Computed values

YSbV2O8 (P2, No. 3) by r2SCAN -> electron effective mass 2.64 m_e
ordered In0.875Al0.125Sb (F-43m, No. 216) by r2SCAN+rVV10 -> electron effective mass 0.03 m_e
BiN2F3 (P21/m) by r2SCAN+rVV10 -> electron effective mass 1.80 m_e
LaPdSb (F-43m, No. 216) by r2SCAN+rVV10 -> electron effective mass 0.54 m_e
Cs5CuPoO2 (P4/mmm, No. 123) by r2SCAN+rVV10 -> electron effective mass 0.57 m_e
NdIrH6 (R-3m, No. 166) by r2SCAN -> electron effective mass 0.68 m_e
NaBeP (P-6m2) by LDA -> electron effective mass 0.38 m_e
Li2V(AsO4)(CO3) (P21/m) by r2SCAN -> electron effective mass 8.20 m_e
Ca2GaVO6 (P2_1/c, No. 14) by r2SCAN -> electron effective mass 3.00 m_e
In2Ga2STe3 (P3m1, No. 156) by TASK -> electron effective mass 0.21 m_e
CsThSe2F (P2_1/m, No. 11) by r2SCAN+rVV10 -> electron effective mass 1.20 m_e
MgZnI3Br (P1) by HSE06+D3(BJ) -> electron effective mass 0.33 m_e
Ba2SrSb2 (P2_1/c, No. 14) by r2SCAN+rVV10 -> electron effective mass 0.84 m_e
Ba4SiI4 (C2/m, No. 12) by r2SCAN+rVV10 -> electron effective mass 0.48 m_e
C7H14AgF3O3S4Si (P2_1, No. 4) by r2SCAN+rVV10 -> electron effective mass 6.50 m_e
Ga2Te5 (Cmc21) by PBEsol+D3 (remark: doubtful) -> electron effective mass 0.32 m_e